DFT results

HSE06 predicts that Co₂CuIn₆Pd₃ [No. 148] has a cell volume V (hexagonal axes, 36 atoms) of 681.9 Å³.
HSE06 predicts that Zr3TiTa6Si8 [P1] has a cell volume V of 291.4 Å³, a number of formula units Z of 1 and a volume per atom of 16.19 Å³.
vdW-DF-cx predicts that Hg2PbP2 [P-4m2] has a volume of the conventional unit cell of 115.5 Å³, a number of atoms in the cell of 5 and a volume per atom of 23.09 Å³.
r2SCAN gives Ru₂Si₂Sr [No. 70] a unit cell volume of 772.8 Å³ and a number of formula units Z of 8.
r2SCAN gives Ca₂LiSr [No. 99] a unit cell volume of 163.6 Å³ and a number of atoms in the cell of 4.
r²SCAN+D3(BJ) gives GeS₆Se₂Sn₃ [No. 1] a conventional cell volume of 328.1 Å³, a number of atoms in the cell of 12 and a volume per atom of 27.34 Å³.
r²SCAN+U+rVV10 gives CoO₂Rb [No. 122] a unit cell volume (16 atoms) of 251.7 Å³ and a volume per atom of 15.73 Å³.
PET-OMat-S (machine-learned potential) predicts that SnTa₃ [No. 223] has a conventional cell volume (8 atoms) of 150.7 Å³.
WC gives HfTi₄W [No. 65] a volume of the unit cell (12 atoms) of 208.3 Å³.
r2SCAN gives AgAs₃Ti₂ [No. 115] a volume of the conventional unit cell (6 atoms) of 103.9 Å³.
HSE06 predicts that AlBa₂InO₅ [No. 130] has a conventional cell volume (36 atoms) of 620.3 Å³ and a volume per atom of 17.23 Å³.
r²SCAN+U gives Ce7BBr12 [R-3] a unit cell volume (hexagonal axes) of 2064 Å³ and a number of formula units Z of 3.
r2SCAN predicts that bismuth scandate [No. 12] has a unit-cell volume of 286.0 Å³, a number of atoms in the cell of 20 and a volume per atom of 14.30 Å³.
r²SCAN+rVV10 gives rock-salt sodium hydride a unit cell volume (Z = 4) of 109.0 Å³.
LDA gives Rb6Te2Se [Immm] a unit cell volume (18 atoms) of 797.5 Å³.
SevenNet-l3i5 (machine-learned potential) predicts that CGa₂O [No. 156] has a unit cell volume (4 atoms) of 51.28 Å³.
r²SCAN+U gives Cr₃O₅ [No. 2] a unit cell volume of 340.8 Å³ and a number of atoms in the cell of 32.
r2SCAN gives C₃Ta₂Ti [No. 129] a unit-cell volume (12 atoms) of 129.9 Å³ and a volume per atom of 10.82 Å³.
SevenNet-l3i5 (machine-learned potential) gives PtCoO2 [R-3m] a cell volume V (hexagonal axes, 12 atoms) of 126.7 Å³ and a volume per atom of 10.56 Å³.
HSE06 gives FLuO₄Y₂ [No. 12] a unit cell volume of 453.8 Å³ and a number of formula units Z of 4.
RPBE predicts that Au₄Li [No. 166] has a volume of the conventional unit cell (hexagonal axes) of 268.4 Å³ and a number of atoms in the cell of 15.
PBEsol predicts that AlMg₃Si₈ [No. 166] has a unit cell volume (hexagonal axes) of 668.4 Å³, a number of formula units Z of 3 and a volume per atom of 18.57 Å³.
HSE06 gives GdNaO₆Ti₂ [No. 31] a conventional cell volume of 221.4 Å³ and a number of atoms in the cell of 20.
HISS predicts that HgSeSn₄Te₄ [No. 107] has a conventional cell volume (20 atoms) of 610.7 Å³.
r²SCAN+U gives CoCu₄Li₃O₈ [No. 12] a unit-cell volume of 285.8 Å³ and a number of atoms in the cell of 32.
r2SCAN predicts that Ge₂N₈Si₃Zr [No. 5] has a volume of the conventional unit cell (Z = 2) of 307.7 Å³.
PET-OMAD-S (machine-learned potential) gives Tl2Ga2SeTe3 [Cmmm] a cell volume V of 912.4 Å³ and a number of formula units Z of 4.
PBEsol predicts that Pb4BeS4Se [Cm] has a volume of the conventional unit cell (20 atoms) of 502.1 Å³ and a volume per atom of 25.10 Å³.
r²SCAN+rVV10 gives S₄TbTl₂Y [No. 10] a volume of the unit cell of 206.6 Å³ and a number of formula units Z of 1.
PET-OMat-S (machine-learned potential) gives As₄Ga₃In₃PSb [No. 6] a volume of the unit cell of 326.0 Å³, a number of atoms in the cell of 12 and a volume per atom of 27.17 Å³.
MS-PBEl gives C₃MoSi₂ [No. 186] a volume of the conventional unit cell of 135.1 Å³, a number of formula units Z of 2 and a volume per atom of 11.26 Å³.
PBEsol predicts that GeTi [No. 194] has a volume of the conventional unit cell (4 atoms) of 67.81 Å³.